Simulation summary

According to r2SCAN with HSE06 band edges, Zn2SiO4 phase III (remark: only lower bounds) has a p-type pinning energy E_pin(p) − E_VBM of 1.54 eV and an n-type pinning energy below the conduction band minimum of -0.54 eV.

At the r2SCAN+rVV10 with HSE06 band edges level, Rb2S2 [P-62m] (remark: only lower bounds) shows a p-type pinning energy E_pin(p) − E_VBM of -0.35 eV.

At the r2SCAN with HSE06 band edges level, alpha-FeP4 [P2_1/c] shows a p-type pinning energy E_pin(p) − E_VBM of 0.02 eV and an n-type pinning energy below the conduction band minimum of -0.43 eV.

According to r2SCAN with HSE06 band edges, Y4Ti3GeO14 [R-3m] (remark: only lower bounds) has a p-type pinning energy E_pin(p) − E_VBM of 1.53 eV and an n-type pinning energy below the conduction band minimum of 1.04 eV.

According to r2SCAN with HSE06 band edges, 3R-AgAlO2 has a p-type pinning energy E_pin(p) − E_VBM of -0.65 eV and an n-type pinning energy below the conduction band minimum of 0.57 eV.

At the r2SCAN with HSE06 band edges level, SrBe3O4 [P-62c] (remark: only lower bounds) shows a p-type pinning energy E_pin(p) − E_VBM of 0.67 eV and an n-type pinning energy below the conduction band minimum of 0.31 eV.

According to r2SCAN+rVV10 with HSE06 band edges, Ca8AsP3I4 [R-3m] has a p-type pinning energy E_pin(p) − E_VBM of 0.28 eV and an n-type pinning energy below the conduction band minimum of -0.46 eV.

At the r2SCAN with HSE06 band edges level, KHfS2F [P2_1/m] shows a p-type pinning energy E_pin(p) − E_VBM of 0.54 eV and an n-type pinning energy below the conduction band minimum of -0.55 eV.